First-principles data

We ran DFT (r2SCAN) on Cr in an interstitial position neighboring a substitutional Al impurity (Crᵢ–Al_{Si}) in Si and found that its binding energy (positive if they attract) (Al_Si(-1) + Cr_i(+1) → Al_Si–Cr_i(0)) is 0.61 eV. When HfIrPdGa in F-43m is calculated with DFT (r2SCAN), the permittivity at 633 nm (ε1) is 6.0 and the permittivity at 633 nm (ε2) is 9.1. We ran DFT (r2SCAN) on monoclinic Ta₆W₃Ru in P2₁/m and found that its field gradient Vzz (Ru) is -1.18 ×10²¹ V/m², its field gradient's asymmetry (Ru) is 0.59, its quadrupole coupling size (Ru) is 13.1 MHz and its highest NQR line (Ru) is 3.72 MHz. When orthorhombic Nb₂WReS₈ in Pmm2 (Pmm2 site ordering, fraction of unlike pairs = 57%) is calculated with GFN1-xTB (tight binding), the density of states within about 0.4 eV of the Fermi level is 0.448 states/eV per atom. When electrons in orthorhombic K₂ZnSi₂O₆ in C222₁ is calculated with HSE06+SOC, the Seebeck coefficient at 600 K (doping 1e+18 per cm³) is -482 μV/K, the Seebeck coefficient at 600 K (doping 1e+19 per cm³) is -287 μV/K and the Seebeck coefficient at 600 K (doping 1e+20 per cm³) is -116 μV/K. When monoclinic Rh₄SiAs₃ in Pm is calculated with DFT (r2SCAN), the electrons per atom (filled shells, Rh 4d) is 8.2, the band centre from the Fermi level (filled shells, Rh 4d) is -3.36 eV, the electrons per atom (filled shells, Si 3p) is 2.6, the band centre from the Fermi level (filled shells, Si 3p) is -4.35 eV, the electrons per atom (filled shells, As 4s) is 1.6 and the band centre from the Fermi level (filled shells, As 4s) is -12.27 eV. When tetragonal FeIr₅Al₄ in P4/mmm is calculated with DFT (r2SCAN), the mean Bader charge (Fe) is 0.84 e, the mean Bader charge (Ir) is -2.00 e and the mean Bader charge (Al) is 2.29 e. When orthorhombic LiMg₃Ag in Cmcm is calculated with DFT (r2SCAN), the states at the Fermi level is 0.30 per eV per atom. When Ti4ZnGeC2 in P-6m2 is calculated with DFT (r2SCAN), the volume is 13.5 Å³/atom. When Sr₂NI(101̄1) (R3̄m) on AgAlS₂(110) (I4̄2d) is calculated with r2SCAN+rVV10, the work of separation is 0.51 J/m², the shortest distance across is 2.59 Å and the interface dipole is -0.45 eV. We ran DFT (r2SCAN) on Sc5ZnAl4 in P4/mmm and found that its colour CIELAB (L*) is 81, its colour CIELAB (a*) is -1, its colour CIELAB (b*) is 4 and its colour CIELAB (C*) is 4. We ran DFT (r2SCAN) on N incorporated on the O sublattice (N_{O}) (next to 2 V) in melilite-type K₂CoV₂O₇ (site fraction 1/14) and found that its computed widest gap near the Fermi level is 1.137 eV and its computed gap between filled and empty levels is 0.028 eV. When Fe3Rh2Pd3 in Pmmm is calculated with DFT (r2SCAN), the log moment slope with log volume is 0.31 and the hydrostatic bulk modulus is 190 GPa. When cubic RuAs₃ in Im3̄ is calculated with DFT (r2SCAN) (remark: the magnetic order is undecided), the largest atomic moment is 0.11 μB, the magnetisation is 0.03 T, the size of the spin polarisation at Fermi level is 9 % and the lead of parallel spins over the best other order is 1 meV per magnetic atom. We ran DFT (r2SCAN) on NaSb3O4Cl2 in Amm2 and found that its hole density of states mass is 2.1 m_e, its effective density of valence states at 300 K is 7.7e+19 per cm³ and its distance to the next valence band is 0.54 eV. We ran DFT (r2SCAN) on hexagonal BaMg₆Ga₄ in P6̄m2 and found that its states at the Fermi level per eV per atom of its element (Ba 5d) is 0.45, its states at the Fermi level per eV per atom of its element (Ga 4s) is 0.042 and its states at the Fermi level per eV per atom of its element (Ga 4p) is 0.44. When Ta incorporated on the Mo sublattice neighboring C incorporated on the S sublattice (Ta_{Mo}–C_{S}) in 2H-MoS₂ is calculated with hybrid DFT (HSE06), the transition level above valence band (-1/-2) is 1.19 eV and the transition level below conduction band (-1/-2) is 0.24 eV. When Li2CaPbBr6 in R3 is calculated with LC-ωPBE+SOC, the volume is 28.5 Å³/atom. We ran r2SCAN+SOC on tetragonal W₂FeRh₉ in P4/mmm and found that its magnetic anisotropy constant is 0.91 MJ/m³ and its magnetic anisotropy energy is 0.95 meV per magnetic atom. When a (100)-oriented surface of monoclinic Ga₂AlAs₃ in C2 (thickness t = 18.0 Å) is calculated with DFT (r2SCAN), the surface electron affinity is 4.04 eV. We ran r2SCAN+SOC on C18H16 in P21/c and found that its valence spin splitting is 0.00 meV, its valence spin splitting coefficient α is 0.00 eV Å, its conduction spin splitting is 0.00 meV and its conduction spin splitting coefficient α is 0.00 eV Å. When monoclinic NiCu₂ in C2/m is calculated with DFT (r2SCAN), the nearest neighbours (Ni–Ni) is 2.43 Å and the nearest neighbours (Cu–Cu) is 2.47 Å. When cubic CoAl₂ in Fm3̄m is calculated with DFT-PBEsol, the density of states within about 0.2 eV of the Fermi level is 0.633 states/eV per atom, the mean Fermi velocity is 5.625 10⁵ m/s, the shear modulus (Hill average) is 52.15 GPa, the Young's modulus (Hill average) is 137.4 GPa, the elastic constant C11 is 202.8 GPa and the elastic constant C12 is 86.80 GPa. We ran r2SCAN+rVV10 on rhombohedral In₃Se₄ in R3̄m and found that its volume is 25.2 Å³/atom.